Computed values

r²SCAN + SOC gives orthorhombic C3H5CdNO2S [P2_12_12_1] a valence spin splitting of 4 meV and a conduction spin splitting of 0.00 meV. r²SCAN + SOC gives trigonal CsY(SO4)2 [P-3] a valence spin splitting of 0.00 meV, a valence spin splitting coefficient α of 0.00 eV Å, a conduction spin splitting of 0.00 meV and a conduction spin splitting coefficient α of 0.00 eV Å. r²SCAN + SOC gives monoclinic BaAgBSe3 [C2/m] a valence spin splitting of 0.00 meV, a valence spin splitting coefficient α of 0.00 eV Å, a conduction spin splitting of 0.00 meV and a conduction spin splitting coefficient α of 0.00 eV Å. r²SCAN + SOC predicts that monoclinic KLiCeSe3 [P2_1/m] has a valence spin splitting of 0.00 meV, a valence spin splitting coefficient α of 0.00 eV Å, a conduction spin splitting of 0.00 meV and a conduction spin splitting coefficient α of 0.00 eV Å. r²SCAN + SOC gives orthorhombic Rb2AuBi [Cmcm] a valence spin splitting of 0.00 meV, a valence spin splitting coefficient α of 0.00 eV Å, a conduction spin splitting of 0.00 meV and a conduction spin splitting coefficient α of 0.00 eV Å. r²SCAN + SOC predicts that rhombohedral Ca2YSbO6 [R3] has a valence spin splitting of 0.00 meV and a conduction spin splitting of 0.00 meV. r²SCAN + SOC predicts that C14H9BrN4O [C2/m] has a valence spin splitting of 0.00 meV, a valence spin splitting coefficient α of 0.00 eV Å, a conduction spin splitting of 0.00 meV and a conduction spin splitting coefficient α of 0.00 eV Å. r²SCAN + SOC gives trigonal CsSrAsBr6 [P312] a valence spin splitting of 36 meV, a valence spin splitting coefficient α of 0.14 eV Å and a conduction spin splitting of 120 meV. r²SCAN + SOC predicts that monoclinic CsLuP2O7 [P2_1/c] has a valence spin splitting of 0.00 meV, a valence spin splitting coefficient α of 0.00 eV Å, a conduction spin splitting of 0.00 meV and a conduction spin splitting coefficient α of 0.00 eV Å. r²SCAN + SOC gives BaTi2O5 [C2] a valence spin splitting of 1 meV and a conduction spin splitting of 0.00 meV. r²SCAN + SOC predicts that K3HBrCl [P21/m] has a valence spin splitting of 0.00 meV, a valence spin splitting coefficient α of 0.00 eV Å, a conduction spin splitting of 0.00 meV and a conduction spin splitting coefficient α of 0.00 eV Å. r²SCAN + SOC gives KScTeSe [R3m] a valence spin splitting of 0.00 meV and a conduction spin splitting of 0.00 meV. r²SCAN + SOC gives cubic Fr2AgBiCl6 [Fm-3m] a valence spin splitting of 0.00 meV, a valence spin splitting coefficient α of 0.00 eV Å, a conduction spin splitting of 0.00 meV and a conduction spin splitting coefficient α of 0.00 eV Å. r²SCAN + SOC gives orthorhombic AcBS3 [Pna2_1] a valence spin splitting of 3 meV, a valence spin splitting coefficient α of 0.09 eV Å and a conduction spin splitting of 30 meV. r²SCAN + SOC gives monoclinic YTiO3F [C2/m] a valence spin splitting of 0.00 meV, a valence spin splitting coefficient α of 0.00 eV Å, a conduction spin splitting of 0.00 meV and a conduction spin splitting coefficient α of 0.00 eV Å. r²SCAN + SOC gives hexagonal Zn2Ti3O8 [P6_3mc] a valence spin splitting of 0.00 meV and a conduction spin splitting of 0.00 meV. r²SCAN + SOC gives cubic Rb4CaCd3Br12 [Im-3m] a valence spin splitting of 0.00 meV, a valence spin splitting coefficient α of 0.00 eV Å, a conduction spin splitting of 0.00 meV and a conduction spin splitting coefficient α of 0.00 eV Å. r²SCAN + SOC predicts that triclinic C18H4F4N4S4 [P-1] has a valence spin splitting of 0.00 meV, a valence spin splitting coefficient α of 0.00 eV Å, a conduction spin splitting of 0.00 meV and a conduction spin splitting coefficient α of 0.00 eV Å. r²SCAN + SOC predicts that rhombohedral ordered Ba0.8Ca0.2H2 [R-3m] has a valence spin splitting of 0.00 meV, a valence spin splitting coefficient α of 0.00 eV Å, a conduction spin splitting of 0.00 meV and a conduction spin splitting coefficient α of 0.00 eV Å. r²SCAN + SOC predicts that C2H8Br2N2Zn [Ima2] has a valence spin splitting of 28 meV, a valence spin splitting coefficient α of 0.16 eV Å and a conduction spin splitting of 3 meV. r²SCAN + SOC gives monoclinic C11H15Cl2NO2 [P2_1] a valence spin splitting of 0.00 meV and a conduction spin splitting of 0.00 meV. r²SCAN + SOC predicts that KCd2Zn2As2P [R-3m] has a valence spin splitting of 0.00 meV, a valence spin splitting coefficient α of 0.00 eV Å, a conduction spin splitting of 0.00 meV and a conduction spin splitting coefficient α of 0.00 eV Å. r²SCAN + SOC predicts that monoclinic C13H17BrN2O [P2_1] has a valence spin splitting of 10 meV, a valence spin splitting coefficient α of 0.08 eV Å and a conduction spin splitting of 0.00 meV. r²SCAN + SOC predicts that monoclinic CsLiZn2Cl6 [C2/c] has a valence spin splitting of 0.00 meV, a valence spin splitting coefficient α of 0.00 eV Å, a conduction spin splitting of 0.00 meV and a conduction spin splitting coefficient α of 0.00 eV Å. r²SCAN + SOC predicts that monoclinic Na2Y(CO3)2(OH) [C2/c] has a valence spin splitting of 0.00 meV, a valence spin splitting coefficient α of 0.00 eV Å, a conduction spin splitting of 0.00 meV and a conduction spin splitting coefficient α of 0.00 eV Å. r²SCAN + SOC predicts that rhombohedral Ba10N5ICl4 [R-3m] has a valence spin splitting of 0.00 meV, a valence spin splitting coefficient α of 0.00 eV Å, a conduction spin splitting of 0.00 meV and a conduction spin splitting coefficient α of 0.00 eV Å. r²SCAN + SOC gives orthorhombic Na7H5O [Cmcm] a valence spin splitting of 0.00 meV, a valence spin splitting coefficient α of 0.00 eV Å, a conduction spin splitting of 0.00 meV and a conduction spin splitting coefficient α of 0.00 eV Å. r²SCAN + SOC gives tetragonal Th2N2Po [I4/mmm] a valence spin splitting of 0.00 meV, a valence spin splitting coefficient α of 0.00 eV Å, a conduction spin splitting of 0.00 meV and a conduction spin splitting coefficient α of 0.00 eV Å. r²SCAN + SOC predicts that monoclinic TlCl4 [C2/m] has a valence spin splitting of 0.00 meV, a valence spin splitting coefficient α of 0.00 eV Å, a conduction spin splitting of 0.00 meV and a conduction spin splitting coefficient α of 0.00 eV Å. r²SCAN + SOC predicts that rhombohedral Na3Sr3TcO8 [R-3m] has a valence spin splitting of 0.00 meV, a valence spin splitting coefficient α of 0.00 eV Å, a conduction split off energy of 0.15 eV, a conduction spin splitting of 0.00 meV and a conduction spin splitting coefficient α of 0.00 eV Å. r²SCAN + SOC gives orthorhombic LiSrTa2O6F [Imma] a valence spin splitting of 0.00 meV, a valence spin splitting coefficient α of 0.00 eV Å, a conduction spin splitting of 0.00 meV and a conduction spin splitting coefficient α of 0.00 eV Å. r²SCAN + SOC predicts that monoclinic KCu2IBr2 [P2_1/m] has a valence spin splitting of 0.00 meV, a valence spin splitting coefficient α of 0.00 eV Å, a conduction spin splitting of 0.00 meV and a conduction spin splitting coefficient α of 0.00 eV Å.